First-principles data

At the HSE06 hybrid DFT level, Cl at the S position ($\mathrm{Cl_{S}}$) in MgNa$_6$S$_4$ (#186) (6c (0.19, 0.81, 0.6)) shows a transition level above valence band (+1/0) of 3.49 eV and a transition level below conduction band (+1/0) of 0.07 eV.

According to r2SCAN+SOC, electron carriers in AgBF$_4$ (silver tetrafluoroborate) (#62) has a highest power factor over relaxation time (900 K) of 17 ×10¹⁰ W/(m K² s).

According to r2SCAN+U, HgZnNi2F8 (Cmmm) has a hole mass (along b) of 3.5 m_e, a hole mass (along a) of 4.4 m_e and a hole mass (along c) of 6.6 m_e.

At the r2SCAN shifted to the HSE06 gap level, FO$_6$P$_2$Sb (#15) shows an onset of direct absorption at 1 per μm of 5.35 eV, a calculated onset above band gap of 0.01 eV, an onset of direct absorption at 10 per μm of 5.36 eV, a direct absorption at 589 nm of 0.00 per μm and an efficiency of an ideal solar cell 0.5 μm thick by direct absorption of 0.0 %.

At the r2SCAN meta-GGA level, MnRhZr$_2$ (#123) shows a plasma frequency of 5.44 eV, a rms Fermi velocity of 4.73 ×10⁵ m/s, a resistivity times mean free path of 8.54 ×10⁻¹⁶ Ω m², a lowest plasma frequency of 5.38 eV, a highest plasma frequency of 5.56 eV and a resistivity times mean free path along best axis of 7.98 ×10⁻¹⁶ Ω m².

According to r2SCAN meta-GGA, Cu3Zn (P-6m2) has a ratio of the second-greatest to the greatest of the three principal plasma energies of 0.93, a share of sunlight that a flat surface absorbs of 20 %, a transmittance of daylight through a film 10 nm thick of 30 %, a plasmonic quality −ε1/ε2 at 633 nm of 1.44, a reflectance at 633 nm of 79 % and a contrast of the reflectance between polarisations at 633 nm of 3 points.

According to r2SCAN meta-GGA, CaLa$_2$Ni$_6$Pt$_3$ (#166) has a sizes of spin moments (with spin-orbit coupling, Ni) of 0.33 μB and a net spin moment (with spin-orbit coupling) of 1.81 μB per formula unit.

According to r2SCAN meta-GGA, ZrCu2P2 (Cmcm) has a colour CIELAB (L*) of 78, a colour CIELAB (a*) of -1, a colour CIELAB (b*) of 3 and a colour CIELAB (C*) of 3.

At the HSE06 hybrid DFT level, the complex formed by an interstitial F atom and Zn at the In position ($\mathrm{F_{i}}$–$\mathrm{Zn_{In}}$) in bixbyite indium oxide (remark: Zn_In–F_i(0) can rearrange into a lower defect; the host may rearrange around Zn_In–F_i(0); Zn_In–F_i can rearrange into a lower defect) shows a net spin moment (charge 0) of 2 μB.

At the r2SCAN+rVV10 level, C$_9$H$_6$BrNO (#14) shows an energy above hull of 389 meV/atom, a cohesive energy of 5.13 eV/atom and a density of 1.91 g/cm³.

At the r2SCAN+rVV10 level, BaGeS$_3$ (#14) shows a formation energy of -1.31 eV per atom.

At the HSE06+BSE level, CaO$_{12}$Sr$_3$ (#5) (+5.4% [010]/[001] shear strain) shows a binding energy of the lowest direct exciton of 2.691 eV.

At the r2SCAN meta-GGA level, C$_5$Sc$_7$ (#12) shows a states at the Fermi level of 0.40 per eV per atom.

At the r2SCAN meta-GGA level, MoW$_7$ (#229) shows a strongest Raman line efficiency of 0 ×10⁻⁹ per cm per sr and a total Raman efficiency of 0 ×10⁻⁹ per cm per sr.

At the r2SCAN+rVV10 level, amorphous hafnium lanthanum tantalum strontium oxide (La/(Hf+La+Ta+Sr) = 0.25, Ta/(Hf+La+Ta+Sr) = 0.23, Sr/(Hf+La+Ta+Sr) = 0.12) (remark: a learned potential made the glass) shows a Cahill-Pohl minimum thermal conductivity at 300 K of 0.78 W/(m K), a Cahill-Pohl minimum thermal conductivity at high temperature of 0.84 W/(m K), a longitudinal speed of sound of 4.40 km/s and a transverse speed of sound of 2.24 km/s.

According to r2SCAN meta-GGA, delta1-lithium zinc phosphate (600 K) has a lattice thermal conductivity of 3.3 W/(m K), an isotopically pure lattice thermal conductivity of 3.3 W/(m K), a lattice thermal conductivity in 100 nm grains of 2.4 W/(m K), a lattice thermal diffusivity of 1.1 mm²/s, an isochoric heat capacity of 3.07 MJ/(m³ K) and a heat capacity weighted anharmonic linewidth percent of frequency of 4.6.

According to r2SCAN+rVV10 with HSE06 band edges, a Zn vacancy ($\mathrm{V_{Zn}}$) in Cd$_3$Se$_4$Zn (#215) has a zero phonon line (electron capture at charge -1) of 0.86 eV, a relaxation energy (electron capture at charge -1) of 0.57 eV, a mean phonon energy (electron capture at charge -1) of 12 meV, a lower bound on the Huang Rhys factor (electron capture at charge -1) of 48.2 and a classical barrier to nonradiative capture (electron capture at charge -1) of 0.04 eV.

At the DFT (PBEsol) level, Ba2Te2SeS3 (Fmm2) shows a calculated band gap of 0.00 eV.

According to revTPSS, CrOCl (chromium(III) oxychloride) (#59) (remark: it relaxed far from the starting structure) has a spin moment of Cr of 2.36 μB.

At the r2SCAN meta-GGA level, FeCo3B4 (Pm) shows a bulk modulus of 294 GPa.

According to r2SCAN meta-GGA, Ag$_3$Au$_2$Ba (#191) has a states at Fermi level with spin-orbit coupling of 0.49 per eV per atom.

According to r2SCAN meta-GGA, F$_6$K$_3$Pd (#14) has a formation energy of -2.46 eV per atom.

At the r2SCAN meta-GGA level, AlN$_4$Sc$_2$Y (#166) ((10$\bar{1}$0) biaxial strain, ε = +0.8%) (remark: without LO-TO splitting) shows a highest zone-center phonon frequency of 679 cm⁻¹.

According to r2SCAN meta-GGA, AuBaNiP (#129) has a width of hyperbolic range of 0.17 eV and a mean interband ε2 from 800 to 2500 nm of 22.

At the r2SCAN meta-GGA level, Ca4CuAl3 (Pmm2) shows an electrons per atom (filled shells, Cu 3d) of 9.8, a band centre from the Fermi level (filled shells, Cu 3d) of -3.07 eV, an electrons per atom (filled shells, Al 3p) of 3.0 and a band centre from the Fermi level (filled shells, Al 3p) of -1.64 eV.

At the r2SCAN meta-GGA level, Cs$_2$SO$_4$ (cesium sulfate) (#62) shows a calculated band gap of 6.04 eV.

According to r2SCAN+U, Al$_5$NiO$_9$(11$\bar{1}$) (#9) has a surface energy of 1.89 J/m².

At the LAK level, Cl$_4$IRb$_5$(100) (#12) (6.8-Å-thick slab) shows a calculated smallest direct gap of 3.828 eV.

At the r2SCAN meta-GGA level, the (001) surface of Fe3Ni4 (I4/mmm) shows a surface energy of 2.33 J/m².

According to r2SCAN meta-GGA, In$_2$RuY (#63) has a states at the Fermi level of 0.45 per eV per atom.

According to r2SCAN meta-GGA, Ag2AuAl (I4/mmm) has a plasma frequency of 7.21 eV, a rms Fermi velocity of 11.4 ×10⁵ m/s, a resistivity times mean free path of 11.4 ×10⁻¹⁶ Ω m², a lowest plasma frequency of 5.97 eV, a highest plasma frequency of 7.76 eV and a resistivity times mean free path along best axis of 10.2 ×10⁻¹⁶ Ω m².

At the r2SCAN+rVV10 level, Ga$_2$AsP(001) [P$\bar{4}$m2] [zincblende (100)] covered by GaP(100) [F$\bar{4}$3m], lattice match 4 shows a shortest distance across of 2.36 Å and an interface dipole of 0.16 eV.